DFT results

ClF2HSr (P2_1/m) by r2SCAN shifted to the HSE06 gap => refractive index at 589 nm for light polarized along b 1.59, refractive index (589 nm, nearly ⊥ ab plane) 1.61, real part of the refractive index at 589 nm with the electric field 4° off the a axis 1.65
C6H8ClN3O2 (P2_1/c) by r2SCAN+rVV10 shifted to the HSE06 gap => c-axis refractive index at 589 nm 1.59, refractive index at 589 nm for light polarized along b 1.87, refractive index at 589 nm normal to the bc plane 2.10
B3Cd5ClO9 (Cm) by r2SCAN shifted to the HSE06 gap => refractive index at 589 nm at 13° to the c axis 1.83, refractive index at 589 nm for light polarized along b 1.87, real part of the refractive index at 589 nm with the electric field 22° off the a axis 1.90
C4H6MnN6O3 (P2_1/c) by r2SCAN+rVV10 shifted to the HSE06 gap => refractive index at 589 nm at 47° to the c axis 1.60, refractive index at 589 nm for light polarized along b 1.63, real part of the refractive index at 589 nm with the electric field 18° off the a axis 1.85
KCmTe2 (R-3m) by r2SCAN+rVV10 shifted to the HSE06 gap => n⊥c (λ = 589 nm) 3.12, c-axis refractive index at 589 nm 2.65
InK5Mo4O16 (C2/c) by r2SCAN shifted to the HSE06 gap => refractive index at 589 nm at 13° to the c axis 1.87, refractive index at 589 nm for light polarized along b 1.88, real part of the refractive index at 589 nm with the electric field 11° off the a axis 1.92
ClLa3O8Si2 (C2/c) by r2SCAN shifted to the HSE06 gap => refractive index at 589 nm at 46° to the c axis 1.82, refractive index at 589 nm for light polarized along b 1.83, real part of the refractive index at 589 nm with the electric field 38° off the a axis 1.85
CrVO4 (chromium orthovanadate) (Imma) by r2SCAN+U shifted to the HSE06 gap => n (E ∥ a, λ = 589 nm) 2.88, refractive index at 589 nm for light polarized along b 2.81, c-axis refractive index at 589 nm 2.49